First-principles data

At the r2SCAN level, Gd2YMg3Rh2Pd (Amm2) shows an energy of formation of -0.64 eV per atom. At the r2SCAN + SOC level, hole transport in zircon-type YVO₄ shows a Seebeck coefficient at 900 K (doping 1e+18 per cm³) of 872 μV/K, a Seebeck coefficient at 900 K (doping 1e+19 per cm³) of 673 μV/K, a Seebeck coefficient at 900 K (doping 1e+20 per cm³) of 475 μV/K and a Seebeck coefficient at 900 K (doping 1e+21 per cm³) of 280 μV/K. At the r2SCAN+rVV10 level, Ni₂WSe₄ (I4̄2m, #121) (remark: without LO-TO splitting) shows a top optical phonon of 306 cm⁻¹. At the EAM (force field) level, Pd4PtAg4 (I4/mmm) (-1% uniaxial strain along [001]) shows a lowest optical phonon at the zone centre (negative if imaginary) of 89.62 cm⁻¹. According to rev-vdW-DF2, Mo₂WRu₃Ni₆ (C2/m, #12) ((001) biaxial strain, ε = -1.2%) has a calculated band gap of 0.00 eV. According to HSE06, Li2BaGeS4 (I-42m) has an electronic permittivity of 4.38, a lowest optical vibration at Γ of 91 cm⁻¹ and a highest vibration at Γ, with the longitudinal shift of 438 cm⁻¹. According to r2SCAN+U, Pt2TiO6 (P321) has a net moment of 0.00 μB per atom. At the r2SCAN level, Fe3Pd8 (C2/m) shows an elastic constant (C44) of 95.9 GPa, an elastic constant (C55) of 54.7 GPa, an elastic constant (C66) of 95.5 GPa, an elastic constant (C15) of -16.0 GPa, an elastic constant (C25) of -2.8 GPa and an elastic constant (C35) of 26.3 GPa. According to r2SCAN, Zn₂SnGeN₄ (I4̄, #82) has a rms displacement at 298 K (N, c) of 0.067 Å and a rms displacement at 298 K (N, perpendicular to c) of 0.067 Å. According to r2SCAN, Ir₃PtB₃ (R3̄, #148) has an energy of formation of -0.18 eV per atom. According to r2SCAN+rVV10, Cs₃ReCl₈ (P6₃mc, #186) has a site moments (Re) of 1.35 μB. At the r2SCAN level, Cu2GeS3 (Cmc21) shows a mean phonon frequency (Cu) of 119 cm-1, a mean phonon frequency (Ge) of 193 cm-1 and a mean phonon frequency (S) of 271 cm-1. At the r2SCAN level, KTbP₂O₇·2H₂O (P2₁/c, #14) shows an electron density of states mass of 0.55 m_e, an effective density of conduction states at 300 K of 1e+19 per cm³, a distance to the next conduction band of 1.01 eV, a hole mass of 25 m_e, a hole density of states mass of 13 m_e and an effective density of valence states at 300 K of 1.2e+21 per cm³. According to r2SCAN+rVV10, CaCl₂ (P4₂/mnm, #136) has a field gradient Vzz (Ca) of 0.75 ×10²¹ V/m², a field gradient's asymmetry (Ca) of 0.86, a quadrupole coupling size (Ca) of 0.738 MHz, a highest NQR line (Ca) of 0.146 MHz, a field gradient Vzz (Cl) of -4.49 ×10²¹ V/m² and a field gradient's asymmetry (Cl) of 0.41. According to r2SCAN+U, CaAg₂CoF₆ (P2₁/c, #14) has a hole mass (at 8° from a) of 30 m_e. At the r2SCAN+rVV10 level, non-crystalline Ge–Te–Se (28 at.% Ge, 17 at.% Te and 55 at.% Se) (remark: a learned potential made the glass) shows a harmonic heat capacity (100 K) of 0.203 J/(g K), a harmonic heat capacity (150 K) of 0.241 J/(g K), a harmonic heat capacity (200 K) of 0.260 J/(g K), a harmonic heat capacity (250 K) of 0.271 J/(g K), a harmonic heat capacity (300 K) of 0.277 J/(g K) and a harmonic heat capacity (400 K) of 0.283 J/(g K).